Computed values

HfCoNiCu in Pmmm was studied in DFT-r2SCAN, where its imaginary dielectric function ε2 (interband only) at 0.5 eV equals 6.7, its imaginary dielectric function ε2 (interband only) at 0.75 eV equals 15, its imaginary dielectric function ε2 (interband only) at 1 eV equals 22, its imaginary dielectric function ε2 (interband only) at 1.25 eV equals 39, its imaginary dielectric function ε2 (interband only) at 1.5 eV equals 49 and its imaginary dielectric function ε2 (interband only) at 2 eV equals 43.
Mo2Rh3Pt3 in Pm was studied in DFT-r2SCAN, where its imaginary dielectric function ε2 (interband only) at 0.5 eV equals 112, its imaginary dielectric function ε2 (interband only) at 0.75 eV equals 61, its imaginary dielectric function ε2 (interband only) at 1 eV equals 55, its imaginary dielectric function ε2 (interband only) at 1.25 eV equals 47, its imaginary dielectric function ε2 (interband only) at 1.5 eV equals 44 and its imaginary dielectric function ε2 (interband only) at 2 eV equals 45.
Within DFT-r2SCAN, LaAgZn2 in Fm-3m is found to have an imaginary dielectric function ε2 (interband only) at 0.5 eV of 55, an imaginary dielectric function ε2 (interband only) at 0.75 eV of 40, an imaginary dielectric function ε2 (interband only) at 1 eV of 34, an imaginary dielectric function ε2 (interband only) at 1.25 eV of 30, an imaginary dielectric function ε2 (interband only) at 1.5 eV of 28 and an imaginary dielectric function ε2 (interband only) at 2 eV of 20.
MgPd2In in P4/mmm was studied in DFT-r2SCAN, where its imaginary dielectric function ε2 (interband only) at 0.5 eV equals 8.0, its imaginary dielectric function ε2 (interband only) at 0.75 eV equals 8.6, its imaginary dielectric function ε2 (interband only) at 1 eV equals 6.0, its imaginary dielectric function ε2 (interband only) at 1.25 eV equals 3.6, its imaginary dielectric function ε2 (interband only) at 1.5 eV equals 2.6 and its imaginary dielectric function ε2 (interband only) at 2 eV equals 4.3.
Within DFT-r2SCAN, Sr2Ag4Al3 in Fmmm is found to have an imaginary dielectric function ε2 (interband only) at 3 eV of 8.0 and an imaginary dielectric function ε2 (interband only) at 5 eV of 4.3.
Within DFT-r2SCAN, Rh4Pd2Sn2B in I4/mmm is found to have an imaginary dielectric function ε2 (interband only) at 0.5 eV of 30, an imaginary dielectric function ε2 (interband only) at 0.75 eV of 33, an imaginary dielectric function ε2 (interband only) at 1 eV of 56, an imaginary dielectric function ε2 (interband only) at 1.25 eV of 76, an imaginary dielectric function ε2 (interband only) at 1.5 eV of 41 and an imaginary dielectric function ε2 (interband only) at 2 eV of 24.
Within DFT-r2SCAN, Hf2NiCu3 in P4mm is found to have an imaginary dielectric function ε2 (interband only) at 0.5 eV of 28, an imaginary dielectric function ε2 (interband only) at 0.75 eV of 20, an imaginary dielectric function ε2 (interband only) at 1 eV of 21, an imaginary dielectric function ε2 (interband only) at 1.25 eV of 17, an imaginary dielectric function ε2 (interband only) at 1.5 eV of 16 and an imaginary dielectric function ε2 (interband only) at 2 eV of 19.
Within DFT-r2SCAN, Sc3Au4In in P4/mmm is found to have an imaginary dielectric function ε2 (interband only) at 0.5 eV of 94, an imaginary dielectric function ε2 (interband only) at 0.75 eV of 46, an imaginary dielectric function ε2 (interband only) at 1 eV of 23, an imaginary dielectric function ε2 (interband only) at 1.25 eV of 16, an imaginary dielectric function ε2 (interband only) at 1.5 eV of 13 and an imaginary dielectric function ε2 (interband only) at 2 eV of 10.
Nb4Ru5Ir in P-1 was studied in DFT-r2SCAN, where its imaginary dielectric function ε2 (interband only) at 0.5 eV equals 70, its imaginary dielectric function ε2 (interband only) at 0.75 eV equals 56, its imaginary dielectric function ε2 (interband only) at 1 eV equals 43, its imaginary dielectric function ε2 (interband only) at 1.25 eV equals 42, its imaginary dielectric function ε2 (interband only) at 1.5 eV equals 41 and its imaginary dielectric function ε2 (interband only) at 2 eV equals 39.
Pd3GaSn2 in Cmcm was studied in DFT-r2SCAN, where its imaginary dielectric function ε2 (interband only) at 0.5 eV equals 60, its imaginary dielectric function ε2 (interband only) at 0.75 eV equals 52, its imaginary dielectric function ε2 (interband only) at 1 eV equals 30, its imaginary dielectric function ε2 (interband only) at 1.25 eV equals 21, its imaginary dielectric function ε2 (interband only) at 1.5 eV equals 22 and its imaginary dielectric function ε2 (interband only) at 2 eV equals 12.
ScMg4Zr in Pmmm was studied in DFT-r2SCAN, where its imaginary dielectric function ε2 (interband only) at 0.5 eV equals 66, its imaginary dielectric function ε2 (interband only) at 0.75 eV equals 50, its imaginary dielectric function ε2 (interband only) at 1 eV equals 40, its imaginary dielectric function ε2 (interband only) at 1.25 eV equals 33, its imaginary dielectric function ε2 (interband only) at 1.5 eV equals 23 and its imaginary dielectric function ε2 (interband only) at 2 eV equals 14.
Mg3Rh2Cd3 in P-62m was studied in DFT-r2SCAN, where its imaginary dielectric function ε2 (interband only) at 0.5 eV equals 77, its imaginary dielectric function ε2 (interband only) at 0.75 eV equals 53, its imaginary dielectric function ε2 (interband only) at 1 eV equals 21, its imaginary dielectric function ε2 (interband only) at 1.25 eV equals 15, its imaginary dielectric function ε2 (interband only) at 1.5 eV equals 22 and its imaginary dielectric function ε2 (interband only) at 2 eV equals 16.
C15 YbPt2 was studied in DFT-r2SCAN, where its imaginary dielectric function ε2 (interband only) at 3 eV equals 17 and its imaginary dielectric function ε2 (interband only) at 5 eV equals 6.3.
WCrCoIr in Pmmm was studied in DFT-r2SCAN, where its imaginary dielectric function ε2 (interband only) at 0.5 eV equals 48, its imaginary dielectric function ε2 (interband only) at 0.75 eV equals 44, its imaginary dielectric function ε2 (interband only) at 1 eV equals 35, its imaginary dielectric function ε2 (interband only) at 1.25 eV equals 33, its imaginary dielectric function ε2 (interband only) at 1.5 eV equals 36 and its imaginary dielectric function ε2 (interband only) at 2 eV equals 42.
Within DFT-r2SCAN, Sr3Pd4Zn4 in Immm is found to have an imaginary dielectric function ε2 (interband only) at 3 eV of 7.1 and an imaginary dielectric function ε2 (interband only) at 5 eV of 2.8.
Within r2SCAN+rVV10, Bi3AsSe2 in C2/c is found to have an imaginary dielectric function ε2 (interband only) at 3 eV of 9.7 and an imaginary dielectric function ε2 (interband only) at 5 eV of 2.0.